Calculated properties

Crystal, Symmetry, Functional, Remark, Result
Cl6 Cu2 Na1 Sb1, No. 148, r2SCAN+rVV10, -, energy above the convex hull 54 meV per atom; E_coh per atom 3.07 eV per atom; ρ_calc 3.39 g/cm3; formation energy E_f calculated with spin–orbit coupling (SOC) -1.064 eV per atom
UZr2S6, P-31m, r2SCAN+rVV10, -, energy above the convex hull 50 meV per atom; E_coh per atom 5.79 eV per atom; ρ_calc 4.64 g/cm3; formation energy E_f calculated with spin–orbit coupling (SOC) -1.751 eV per atom
Np1 O4 Sr2, No. 55, DFT-r2SCAN, -, energy above the convex hull 0.0 meV per atom; E_coh per atom 6.07 eV per atom; ρ_calc 6.94 g/cm3; formation energy E_f calculated with spin–orbit coupling (SOC) -3.331 eV per atom
Ca1 F6 Li1 Tm1, No. 102, DFT-r2SCAN, 4f levels left out, energy above the convex hull 112 meV per atom; ρ_calc 4.37 g/cm3